Calculated properties

According to r2SCAN+rVV10, TaNi$_2$Se$_3$ (No. 11) has a shear modulus of 22 GPa and a Young's modulus of 57 GPa.
At the r²SCAN level, SrAl$_7$ (No. 225) shows a shear modulus of 43.1 GPa, a Young's modulus of 105 GPa, a transverse contraction ratio of 0.22, a calculated density of 3.01 g/cm3, a B of 61.9 GPa and a Ranganathan–Ostoja-Starzewski anisotropy index of 0.27.
At the r²SCAN level, LaIrSi$_3$ (No. 107) shows a shear modulus of 73 GPa and a Young's modulus of 184 GPa.
According to r²SCAN, Sr$_3$Cd$_4$Sn$_4$ (No. 71) has a shear modulus of 24 GPa and a Young's modulus of 62 GPa.